Computed values

cubic TaTl<sub>3</sub>S<sub>4</sub> (#217) was studied in r²SCAN and r²SCAN+rVV10, where its largest linear electro-optic coefficient equals 0.23 pm/V, its maximum electro-optic figure of merit n³r equals 3.71 pm/V, its largest electro-optic n³r normalised to the permittivity along the field equals 0.22 pm/V and its RI equals 2.526.

monoclinic GaBi<sub>3</sub>S<sub>3</sub>Te<sub>3</sub> (#6) (+1.2% biaxial strain in the (001) plane) was studied in HSE, where its calculated band-gap energy equals 1.08 eV.

Within r²SCAN+rVV10, a-Sn<sub>0.68</sub>In<sub>0.18</sub>W<sub>0.08</sub>Zn<sub>0.06</sub>O<sub>1.93</sub> (remark: a learned potential made the glass) is found to have a density d of 6.66 g/cm3.

Within r²SCAN, tetragonal PdCuCaF<sub>6</sub> (#102) is found to have a splitting between the top valence band and the next same-spin band of 0.58 eV.

Within r²SCAN+rVV10, PbSe3 (P21/m) is found to have a calculated SOC-corrected minimum direct gap of 0.29 eV.

trigonal Sn<sub>2</sub>Hf<sub>4</sub>CN (#164) was studied in r²SCAN, where its D(E<sub>F</sub>) with spin-orbit interaction equals 0.32 per eV per atom.

Within r²SCAN+U, FeIn2PuO8 (Cmmm) is found to have an average volume per atom of 12.7 Å^3/atom.

an orthorhombic CsCoCl<sub>3</sub>·2H<sub>2</sub>O(100) slab (#54) (a half-occupied layer of CsCl termination above H, from the bulk band edges) was studied in r²SCAN+U, where its surface IP equals 6.41 eV.

Free carriers (electrons) in ScTaIr2Sb2 (Pmn21) was studied in r²SCAN + spin-orbit coupling (remark: The undoped crystal's own electrons and holes change the coefficient by 10 μV/K or more up to 10¹⁹ per cm³ at 900 K, and the second set's often at heavier doping and lower temperature too. Those values hang on the gap, and on giving electrons and holes the same relaxation time. HSE06 gives these bands a gap of 1.12 eV), where its Seebeck coefficient α for a doping density of 1e+18/cm³ at 600 K equals -540 μV K⁻¹, its Seebeck coefficient α for a doping density of 1e+19/cm³ at 600 K equals -348 μV K⁻¹, its Seebeck coefficient α for a doping density of 1e+20/cm³ at 600 K equals -176 μV K⁻¹ and its Seebeck coefficient α for a doping density of 1e+21/cm³ at 600 K equals -64 μV K⁻¹.

tetragonal Bi<sub>2</sub>Ni<sub>4</sub>Zr<sub>3</sub>Sb<sub>2</sub> (#121) was studied in r²SCAN, where its CBM effective mass equals 0.79 m_0.

tetragonal Co<sub>2</sub>TaMg (#123) was studied in r²SCAN, where its average QTAIM atomic volume of Mg equals 5.8 Å3, its average QTAIM atomic volume of Ta equals 14.4 Å3 and its average QTAIM atomic volume of Co equals 19.0 Å3.

Within r²SCAN, trigonal Ta<sub>3</sub>InN<sub>6</sub> (#162) is found to have a magnetic moment per atom of 0.00 μB/atom.